Calculated properties

When Mn substituting for Ca (Mn(Ca)) in ordered Sr0.5Ca0.5Se (space group P4/nmm, #129) is calculated with r2SCAN+rVV10 with HSE06 band edges, the zero-phonon line energy E_ZPL for capture of an electron by the defect with charge +1 is 2.69 eV.